Computed values

When chalcopyrite InLiSe2 is calculated with the RPA on formation and cohesion (on r2SCAN's orbitals) (remark: from fcc In), the formation energy by the RPA is -1.031 eV per atom.